## cuprorivaite (calcium copper tetrasilicate)
r2SCAN+U results
mean local plus induced spin moment per Cu atom: 1 μ_B

## CdP₆N₁₂H₄ in Cmce, orthorhombic
r²SCAN results
H 1s electron count per atom (filled states): 0.4
centre of gravity of the occupied H 1s states with respect to the top of the valence band: -7.35 eV

## Sc₃Zr₃IrTe₂ in P6̄2m, hexagonal
r²SCAN results
Vzz at the Sc nucleus: -3.62 ×10²¹ V/m²
electric field gradient asymmetry η at the scandium nucleus: 0.62
Sc quadrupolar coupling constant CQ (absolute value): 19.2 MHz
highest-frequency Sc NQR line: 3.96 MHz
Vzz at the Zr nucleus: -6.27 ×10²¹ V/m²
electric field gradient asymmetry η at the zirconium nucleus: 0.67

## Mo₂N (dimolybdenum nitride) in Pmmn, orthorhombic
r²SCAN results
ρλ figure of merit along the worst transport axis: 27.2 ×10⁻¹⁶ Ω m²

## magnesite (MgCO3) in R-3c, interstitial O, in the growth that favours it most
r2SCAN with HSE06 band edges results
remark: further charges may be stable
formation energy E_f of the defect with charge +1 for a Fermi level at the top of the valence band: 3.15 eV
formation energy E_f of the defect with charge 0 for a Fermi level at the top of the valence band: 4.18 eV
formation energy E_f of the defect with charge -1 for a Fermi level at the top of the valence band: 7.88 eV
formation energy E_f of the defect with charge -2 for a Fermi level at the top of the valence band: 11.49 eV

## NaLi3BaB6O12 in R-3
r²SCAN results
hydrostatic pressure coefficient of the energy gap: 99.6 meV/GPa
calculated band-gap deformation potential dE_g/d ln V: -6.63 eV
calculated direct band gap deformation potential ∂Eg,dir/∂ln V: -6.63 eV
inverse volume compressibility: 66.6 GPa

## Sr₂ZnP₂ in Cmc2₁, orthorhombic
r2SCAN+rVV10 results
B/G: 1.77
speed of longitudinal sound waves: 4.77 km s⁻¹
transverse sound velocity: 2.71 km s⁻¹
average speed of sound: 3.01 km s⁻¹
θ_Debye: 307 K
κL,min: 0.66 W m⁻¹ K⁻¹

## Mg₂FeCo₃ in R3̄m, rhombohedral
r²SCAN results
shear modulus G: 66.6 GPa
modulus of elasticity: 169 GPa
Poisson ratio: 0.27
ρ: 5.74 g/cc
inverse volume compressibility: 120 GPa
Ranganathan–Ostoja-Starzewski anisotropy index: 0.17

## silica(110) (I4̄2d)/scandium oxide (100) junction, lattice match 3
r2SCAN+rVV10 with HSE06 band edges results
barrier height for holes going from the film to the substrate: -0.196 eV
barrier height for electrons going from the substrate to the film: 1.95 eV

## La₂Ni₃PdP₄ in P4̄m2, tetragonal
r²SCAN results
DOS at EF: 0.37 per eV per atom

## Mg5AgZn2 in I4/mcm
r²SCAN results
L*: 94
a* coordinate in CIELAB color space: 0.00
colour coordinate b*: 0.00
C*: 1

## Pd2Zn2In in P4/mbm
r²SCAN results
spectral width of the hyperbolic regime: 0.00 eV
average interband ε₂ between 800 and 2500 nm: 17